HISS gives CaIrPd (Imma) a cell volume of 219.4 Å³ and a number of atoms in the cell of 12. DFT (PBE) predicts that InAgO (Cmme, #67) (remark: doubtful: it relaxed to a cell whose proportions differ from the given one's by over 8%) has a cell volume (Z = 4) of 248.5 Å³. r2SCAN meta-GGA predicts that Pb₂SeTe (R-3m, #166) has a cell volume (hexagonal axes) of 384.8 Å³ and a number of formula units Z of 3. r2SCAN meta-GGA gives In₃AlP₃Sb (Pm, #6) a cell volume of 211.9 Å³, a number of formula units Z of 1 and a volume per atom of 26.48 Å³. SevenNet-l3i5 (machine-learned potential) predicts that Ni₈B₃C (P422, #89) has a cell volume (Z = 1) of 104.4 Å³. r2SCAN meta-GGA predicts that LaSc₂Ge₃ (Cm, #8) has a cell volume (84 atoms) of 1841 Å³ and a volume per atom of 21.92 Å³. r2SCAN meta-GGA predicts that LaFe2AsN (Cmcm) has a cell volume (Z = 4) of 309.2 Å³ and a volume per atom of 15.46 Å³. DFT (PBE) predicts that YAl₃N₄ (Cmmm, #65) has a cell volume of 162.2 Å³, a number of formula units Z of 2 and a volume per atom of 10.13 Å³. r2SCAN meta-GGA gives Li₂CrH₇ (I4/mmm, #139) a cell volume of 270.4 Å³ and a number of atoms in the cell of 40. PET-MAD-S 1.6 (machine-learned potential) predicts that Zr₂HfCN₂ (I4/mmm, #139) has a cell volume of 147.2 Å³ and a number of atoms in the cell of 12. DFT (PBEsol) predicts that RbCuS (I4/mmm, #139) has a cell volume (24 atoms) of 765.4 Å³. PET-OMat-S (machine-learned potential) gives CsCoSe₂ (C2/m, #12) a cell volume (Z = 2) of 195.0 Å³. DFT (PBE) gives Mn₃Ga (P2₁/m, #11) a cell volume of 99.48 Å³, a number of formula units Z of 2 and a volume per atom of 12.44 Å³. HSE06 hybrid DFT predicts that Nb₂MnPd₉ (P4/mmm, #123) has a cell volume (Z = 1) of 181.9 Å³ and a volume per atom of 15.16 Å³. PET-MAD-S 1.6 (machine-learned potential) gives Bi₃InN₄ (Pm-3m, #221) a cell volume of 125.4 Å³ and a number of atoms in the cell of 8. r²SCAN+rVV10 predicts that NbCo₂B₂ (Fmmm, #69) has a cell volume of 189.9 Å³ and a number of formula units Z of 4. PET-MAD-S 1.6 (machine-learned potential) predicts that Sr4Rh4PbSi3 (I4mm) (remark: doubtful: it relaxed to a cell whose proportions differ from the given one's by over 8%) has a cell volume (Z = 2) of 574.2 Å³ and a volume per atom of 23.93 Å³. HSE06 hybrid DFT gives MgAuSb (F-43m, #216) a cell volume (12 atoms) of 270.4 Å³. r²SCAN+rVV10+SOC gives MgAl₃ (Fmmm, #69) a cell volume of 276.3 Å³, a number of atoms in the cell of 16 and a volume per atom of 17.27 Å³. r²SCAN+rVV10 predicts that TbTmGeI₂ (P3m1, #156) has a cell volume (5 atoms) of 159.7 Å³ and a volume per atom of 31.93 Å³. HSE06 hybrid DFT predicts that PdAs₂O₆ (P-31m, #162) has a cell volume (Z = 1) of 94.77 Å³. r2SCAN meta-GGA gives RbCoPuS₃ (Cmcm, #63) a cell volume (24 atoms) of 608.9 Å³. r2SCAN meta-GGA predicts that ScTa₃C₄ (Cmmm, #65) has a cell volume of 181.0 Å³ and a number of atoms in the cell of 16. HSE12s predicts that CaAu₅ (F-43m, #216) has a cell volume of 479.2 Å³, a number of formula units Z of 4 and a volume per atom of 19.96 Å³. BEEF-vdW gives La2CoCrO6 (R-3) a cell volume (hexagonal axes, 30 atoms) of 352.4 Å³ and a volume per atom of 11.75 Å³. optB88-vdW predicts that Au₂InZn₃ (P-4m2, #115) has a cell volume (6 atoms) of 121.8 Å³. HSE06 hybrid DFT predicts that NaInSeS (R3m, #160) has a cell volume (hexagonal axes, 12 atoms) of 269.9 Å³. r2SCAN meta-GGA predicts that BiCrGeO₅ (Pbam, #55) has a cell volume of 373.1 Å³, a number of formula units Z of 4 and a volume per atom of 11.66 Å³. PET-MAD-S 1.6+D3(BJ) (machine-learned potential) gives BSF (Amm2, #38) a cell volume of 105.8 Å³ and a number of atoms in the cell of 6. MACE-MPA-0 (machine-learned potential) gives MgCdZnO₃ (Imm2, #44) a cell volume of 164.5 Å³ and a number of formula units Z of 2. DFT (PBE) gives TiTaN₂ (R-3m, #166) a cell volume (hexagonal axes, Z = 3) of 122.4 Å³. r2SCAN meta-GGA predicts that MgPt₃Al₄ (R-3m, #166) has a cell volume (hexagonal axes, 24 atoms) of 404.2 Å³.